Simulation summary

crystal; symmetry; system; theory; remark; result
SiAs2 (silicon diarsenide); C2/m; -; r²SCAN+rVV10 shifted to the HSE06 gap; -; "index of refraction at 41° to the a-axis for a wavelength of 589 nm 3.51; refractive index at 589 nm at 20° to the c axis 3.73; refractive index at 589 nm for light polarized along b 3.86"
LaIr3; P6_3/mmc; -; r²SCAN+rVV10; -; atomic volume 18.3 Å³ per atom
In2GeS4; Pnma; indium antisite on the germanium site, in the growth that favours it most; r²SCAN with HSE06 band edges; -; formation energy for E_F in the middle of the band gap 0.73 eV
Na2CeAu2Se4; C2/m; -; r²SCAN; -; total magnetic moment per atom 0.00 μB per atom
CaPdP2O7; Imma; cobalt substituting for palladium, in the growth that favours it most; r²SCAN with HSE06 band edges; further charges may be stable; "formation energy E_f of the defect with charge 0 for a Fermi level at the top of the valence band 0.33 eV; formation energy E_f of the defect with charge -1 for a Fermi level at the top of the valence band 3.19 eV"
TaWV2S8; Pmm2; -; rVV10; -; formation energy -0.99 eV atom⁻¹
TiV2O7; P2_1/c; temperature: 300; HSE; -; "largest principal value of the lattice thermal conductivity tensor at 300 K (HSE06, phonon BTE) 2.49 W/m-K; average isotopically pure lattice thermal conductivity at 300 K (BTE, HSE06) 1.86 W/m-K; Γ_4ph/Γ_total of heat-carrying modes (300 K, BTE, HSE06) 25.8 %; phonon mean free path at 50% cumulative lattice thermal conductivity at 300 K (BTE, HSE06) 7.1 nm; a-axis lattice thermal conductivity at 300 K (BTE, HSE06) 1.82 W/m-K; lattice thermal conductivity along the b axis at 300 K from the Boltzmann transport equation with HSE06 1.66 W/m-K"
NaCd2AlS4; I-42m; -; r²SCAN; -; low-frequency dielectric constant 7.8
PdCuAuAl; F-43m; -; r²SCAN; -; Fermi-level DOS including spin-orbit effects 0.31 per eV per atom
Sr2FeCrAsO3; P4/nmm; at 600 K; r²SCAN; -; "median mean free path (MFP) of heat-conducting phonons 17 nm; median v_g of heat-carrying phonons 2.7 km/s; median relaxation time of heat-carrying phonons 5.6 ps"
YMgZn17; R3m; -; r²SCAN; -; "NN Zn–Zn separation 2.52 Å; minimum magnesium–zinc bond distance d_min 2.95 Å; minimum yttrium–zinc bond distance d_min 3.11 Å"
TiNi6Ge; P4/mmm; -; r²SCAN; -; "plasma frequency ω_p 2.25 eV; rms electron group velocity at E_F 2.75 ×10⁵ m/s; product of electrical resistivity ρ and carrier mean free path λ 30.2 ×10⁻¹⁶ Ω m²; lowest plasma frequency ω_p 2.19 eV; largest principal value of ω_p 2.37 eV; product of bulk resistivity and mean free path (ρ_0λ) along the optimal axis 27.6 ×10⁻¹⁶ Ω m²"
Y2NiRh; P2_1/m; -; r²SCAN; -; bulk modulus B 90 GPa
La6RhP2S3; C2/m; -; r²SCAN+rVV10; -; atomic volume 26.3 Å³ per atom
Sc4ZrNi; P4/mmm; -; r²SCAN; -; "hyperbolic window width 0.00 eV; interband ε_2 averaged over 800–2500 nm 37"
Pt5S8Se2; P-3m1; at 1.5 GPa; r²SCAN+D3(BJ); -; atomic volume 18.1 Å³ per atom